DFT results

When Ca$_{2}$ZrTiSi$_{2}$O$_{10}$ (P$\bar{1}$, #2) is calculated with PBE0, the net moment per formula unit is 0.00 μB.
We ran r²SCAN on MgHg$_{2}$Te$_{3}$ (Imm2, #44) and found that its net moment per formula unit is 0.00 μB.
When ScV$_{3}$O$_{9}$ (P2$_{1}$/m, #11) is calculated with r2SCAN+rVV10, the net moment per formula unit is 0.00 μB.
We ran r2SCAN+rVV10 on LiCoMoCl6 (Pnn2) and found that its net moment per formula unit is 0.00 μB.
When GdPt$_{8}$Sn (Amm2, #38) is calculated with r²SCAN, the net moment per formula unit is 7.0 μB.
When Al$_{2}$SiTe (I$\bar{4}$2d, #122) is calculated with HSEsol, the net moment per formula unit is 0.00 μB.
When TiAs (Fm$\bar{3}$m, #225) is calculated with r²SCAN, the net moment per formula unit is 0.00 μB.
When Ti$_{2}$ReO$_{6}$ (Pbcn, #60) is calculated with r²SCAN, the net moment per formula unit is 0.00 μB.
When W$_{3}$Mn$_{2}$B$_{4}$ (Imm2, #44) is calculated with r²SCAN (remark: the magnetic order is undecided), the net moment per formula unit is 5.43 μB.
We ran r2SCAN+rVV10 on InS (P6$_{3}$/mmc, #194) and found that its net moment per formula unit is 0.00 μB.
We ran r2SCAN+rVV10 on AlSb (Pm$\bar{3}$n, #223) and found that its net moment per formula unit is 0.00 μB.
When rutile-type FeF$_{2}$ is calculated with HSE06, the net moment per formula unit is 0.00 μB.
We ran r2SCAN+U on TlBa$_{2}$LaCu$_{2}$O$_{7}$ (Pmm2, #25) and found that its net moment per formula unit is 0.00 μB.
When HfPtZnGa$_{4}$ (P4/mmm, #123) is calculated with r²SCAN, the net moment per formula unit is 0.00 μB.
We ran r²SCAN on TiW$_{3}$N$_{4}$ (Pm$\bar{3}$m, #221) and found that its net moment per formula unit is 0.00 μB.
We ran r²SCAN on TiNi$_{6}$Si (Fm$\bar{3}$m, #225) and found that its net moment per formula unit is 0.00 μB.